| Formula | Symmetry | Theory | Bulk elastic modulus [GPa] |
|---|---|---|---|
| TlCu4S3 | P4/mmm | DFT (r2SCAN) | 56 |